According to r2SCAN+rVV10 with HSE06 band edges, Mg at the Cu position in stannite Cu2HgSnTe4 (at the chemical potential limit most favorable to the defect) (remark: further charges may be stable) has a formation energy with Fermi level in mid gap of 0.40 eV. At the r2SCAN with HSE06 band edges level, a Na vacancy in Na8GeAs4 in No. 227 (16c position, (x, y, z) = (0, 0, 0), growth chemical potentials minimizing the defect's E_form) (remark: further charges may be stable) shows a formation energy with Fermi level in mid gap of 0.86 eV. According to r2SCAN with HSE06 band edges, Sn at the In position in copper magnesium indium sulfide CuMg2InS4 in No. 121 (at the chemical potential limit most favorable to the defect) has a formation energy with Fermi level in mid gap of 0.44 eV. At the r2SCAN+rVV10 with HSE06 band edges level, a C vacancy in C20H14O2 in No. 2 (2i site, fractional coordinates 0.25, 0.27, 0.47, in equilibrium with the competing phases the host would decompose into) shows a formation energy with Fermi level in mid gap of 0.04 eV. At the r2SCAN with HSE06 band edges level, an interstitial F atom in bixbyite In2O3 in No. 206 (at the chemical potential limit most favorable to the defect) (remark: further charges may be stable) shows a formation energy with Fermi level in mid gap of 2.16 eV. At the r2SCAN with HSE06 band edges level, interstitial O in NiAs-type BaO in P63/mmc (in the growth that favours it most) shows a formation energy with Fermi level in mid gap of 1.31 eV. According to r2SCAN with HSE06 band edges, interstitial H in BaAl4O7 in Pmn21 (in the growth that favours it most) (remark: further charges may be stable) has a formation energy with Fermi level in mid gap of 0.55 eV. According to r2SCAN with HSE06 band edges, F at the O position in strontium calcium oxide SrCa2O3 in No. 164 (1b site (0, 0, 0.5), under growth conditions most favorable to the defect) has a formation energy with Fermi level in mid gap of -0.92 eV. According to r2SCAN with HSE06 band edges, Zr at the Y position in yttrium indium oxide YInO3 in No. 185 (2a site, fractional coordinates 0, 0, 0, growth limit where the defect forms most readily) has a formation energy with Fermi level in mid gap of -0.77 eV. At the r2SCAN with HSE06 band edges level, an interstitial Li atom in 4H-SiC in No. 186 (at the chemical potential limit most favorable to the defect) shows a formation energy with Fermi level in mid gap of 1.43 eV. At the r2SCAN+rVV10 with HSE06 band edges level, Rh at the Mo position in 2H-MoS2 (at the chemical potential limit most favorable to the defect) shows a formation energy with Fermi level in mid gap of 2.86 eV. According to r2SCAN with HSE06 band edges, Nd at the Mg position in magnesium tin oxide MgSnO3 in No. 161 (at the chemical potential limit most favorable to the defect) has a formation energy with Fermi level in mid gap of 0.65 eV. According to r2SCAN with HSE06 band edges, Cl at the O position in PtP2O6 in No. 53 (8i, frac. coords. 0.11 0.26 0.83, growth conditions minimizing the defect's E_form) has a formation energy with Fermi level in mid gap of 3.57 eV. According to r2SCAN with HSE06 band edges, Br on Se's site in YCuSe2 in P2/m (site 2m at 0.25 0 0.67, in the growth that favours it most) (remark: further charges may be stable) has a formation energy with Fermi level in mid gap of 0.93 eV. At the r2SCAN with HSE06 band edges level, Si at the Ga position in Sr2GaGeN in No. 11 (at the chemical potential limit most favorable to the defect) shows a formation energy with Fermi level in mid gap of 1.42 eV. According to r2SCAN with HSE06 band edges, a Cd-on-Ag antisite in wurtz-stannite AgCd2GaS4 (at the chemical potential limit most favorable to the defect) (remark: further charges may be stable) has a formation energy with Fermi level in mid gap of -0.17 eV. At the r2SCAN with HSE06 band edges level, interstitial Hg in MgHgS2 in P3m1 (in the growth that favours it most) (remark: further charges may be stable) shows a formation energy with Fermi level in mid gap of 1.05 eV. According to r2SCAN with HSE06 band edges, Ba vacancy in BaSr2GaO4F in I4/mcm (in the growth that favours it most) has a formation energy with Fermi level in mid gap of 0.07 eV. According to r2SCAN+rVV10 with HSE06 band edges, As at the S position in 2H-GaS (at the chemical potential limit most favorable to the defect) has a formation energy with Fermi level in mid gap of 0.73 eV. According to r2SCAN+rVV10 with HSE06 band edges, the Zn self-interstitial in zinc telluride ZnTe (at the chemical potential limit most favorable to the defect) has a formation energy with Fermi level in mid gap of 2.33 eV. According to r2SCAN+rVV10 with HSE06 band edges, a Ta-on-Cu antisite in thallium copper tantalum sulfide Tl3Cu3Ta2S8 in No. 5 (4c position, (x, y, z) = (0.13, 0.25, 0.68), growth chemical potentials minimizing the defect's E_form) has a formation energy with Fermi level in mid gap of 3.12 eV. According to r2SCAN with HSE06 band edges, vanadium at the Sn position in kesterite Cu2BeSnSe4 (at the chemical potential limit most favorable to the defect) has a formation energy with Fermi level in mid gap of 1.15 eV. At the r2SCAN with HSE06 band edges level, an interstitial H atom in BaZn2(PO4)2 in No. 14 (at the chemical potential limit most favorable to the defect) shows a formation energy with Fermi level in mid gap of 1.22 eV. According to r2SCAN+rVV10 with HSE06 band edges, an interstitial H atom in mercury cadmium sulfide Hg3CdS4 in No. 31 (at the chemical potential limit most favorable to the defect) has a formation energy with Fermi level in mid gap of 0.54 eV.